Calculated properties

| crystal | symmetry | functional | Fröhlich coupling constant α for holes | Eb (hole polaron) [meV] | hole polaron effective mass [m_0] | ⟨ħω_LO⟩ [meV] |
|---|---|---|---|---|---|---|
| La2O2Te | I4/mmm | r²SCAN | 2.15 | 81 | 1.1 | 37 |